Calculated properties

formula	space group	method	superconducting critical temperature T_c (anisotropic Migdal–Eliashberg) [K]
ordered W₀.₂₅Mo₀.₇₅Re	Pmm2	anisotropic Eliashberg theory in PBEsol	16.0